Crystal & Space group & Method & Remark & Result \\
\hline
Cl3 Zr1 & Cmcm & r2SCAN+rVV10 & - & conventional cell volume 382.1 Å³; number of atoms in the cell 16 \\
La1 P2 V1 & Pcca & r2SCAN+rVV10 & - & conventional cell volume (48 atoms) 983.5 Å³; volume per atom 20.49 Å³ \\
ThSi2 & P6/mmm & r²SCAN & - & conventional cell volume (3 atoms) 61.26 Å³; volume per atom 20.42 Å³ \\
Ba1 Ga1 O6 Sr1 Ta1 & F$\bar{4}$3m & PBE0 & - & conventional cell volume (40 atoms) 506.4 Å³ \\
gamma-CuI & - & r2SCAN+rVV10, at 300 K with vibrations & - & conventional cell volume 217.0 Å³; number of formula units Z 4; volume per atom 27.13 Å³ \\
Ga1 Sc6 Te2 & P$\bar{6}$2m & r²SCAN & - & conventional cell volume 202.8 Å³; number of formula units Z 1 \\
ordered Ba$_{0.5}$Sr$_{0.5}$TiO$_3$ & Fm$\bar{3}$m & PET-OMat-S (machine-learned potential) & - & conventional cell volume (40 atoms) 508.2 Å³ \\
K2 P2 Si1 & Ibam & r2SCAN+rVV10 & - & conventional cell volume (20 atoms) 532.6 Å³ \\
Cd2 Mg2 S3 Se1 & C2 & PBEsol & - & conventional cell volume 782.6 Å³; number of formula units Z 4 \\
Zr2CN & P4/mmm & PBE & - & conventional cell volume 50.38 Å³; number of formula units Z 1 \\
B1 Mn1 & Cmcm & SCAN+rVV10 & - & conventional cell volume (Z = 4) 65.79 Å³ \\
Ba1 S4 Sr1 Zr1 & P2$_1$/m & MACE-MPA-0 (machine-learned potential) & - & conventional cell volume (Z = 2) 425.1 Å³ \\
Sc2Ti2Sn2O & I4/mmm & r²SCAN & - & conventional cell volume (Z = 2) 257.2 Å³ \\
Ag2PdSn & Pm & PBEsol & - & conventional cell volume (Z = 2) 137.6 Å³ \\
Br6 Cs1 Hf1 Tl1 & P$\bar{3}$1c & r2SCAN+rVV10 & - & conventional cell volume 724.5 Å³; number of formula units Z 2; volume per atom 40.25 Å³ \\
S & P3$_2$21 & r²SCAN & doubtful: it relaxed to a cell whose proportions differ from the given one's by over 8% & conventional cell volume 81.89 Å³; number of atoms in the cell 3; volume per atom 27.30 Å³ \\
bcc SF$_6$ & - & r²SCAN & - & conventional cell volume 202.6 Å³; number of atoms in the cell 14; volume per atom 14.47 Å³ \\
B4 Y1 & P4/mbm & SevenNet-l3i5 (machine-learned potential) & - & conventional cell volume (20 atoms) 203.8 Å³ \\
VIrGe & F-43m & r²SCAN & - & conventional cell volume (12 atoms) 194.9 Å³; volume per atom 16.24 Å³ \\
telluronevskite (Bi3TeSe2) & P-3m1 & r2SCAN+rVV10 & - & conventional cell volume 378.7 Å³; number of formula units Z 2; volume per atom 31.56 Å³ \\
F2 O3 Pb2 Ti1 & P4/nmm & PBEsol & - & conventional cell volume (16 atoms) 225.5 Å³ \\
Gd10 Lu3 O24 Sc3 & R$\bar{3}$ & r²SCAN & - & conventional cell volume (hexagonal axes, Z = 6) 3516 Å³ \\
Cd1 Mg6 Sn1 & P4/mmm & SevenNet-0 (machine-learned potential) & - & conventional cell volume (8 atoms) 179.8 Å³ \\
Hg2 Mg1 Se3 & Imm2 & r2SCAN+rVV10 & - & conventional cell volume (12 atoms) 335.3 Å³ \\
Co1 Ge4 Ni1 & R$\bar{3}$m & PBEsol & - & conventional cell volume (hexagonal axes, Z = 3) 266.1 Å³; volume per atom 14.78 Å³ \\
ordered Na$_{1.5}$Li$_{0.5}$SrO$_2$ & Cm & PBEsol & - & conventional cell volume 289.4 Å³; number of atoms in the cell 20; volume per atom 14.47 Å³ \\
spinel CdCr$_2$Se$_4$ & Fd$\bar{3}$m & PBE & - & conventional cell volume (56 atoms) 1280 Å³; volume per atom 22.85 Å³ \\
Ba3 Ge3 Sr2 & Ima2 & PBE & - & conventional cell volume (32 atoms) 1164 Å³ \\
F6 Sn1 Sr1 & Fm$\bar{3}$m & r²SCAN & - & conventional cell volume (32 atoms) 673.8 Å³ \\
Al3 Au1 Hf1 Ni1 Pt1 Zr2 & Imm2 & HSE06 & - & conventional cell volume (Z = 4) 620.9 Å³ \\
Mg1 P2 Sr2 & Cmc2$_1$ & r²SCAN & - & conventional cell volume 539.1 Å³; number of atoms in the cell 20 \\
Ca1 K2 S4 Sn1 & P2/m & r2SCAN+D3(BJ)-ATM & - & conventional cell volume (8 atoms) 198.1 Å³; volume per atom 24.77 Å³ \\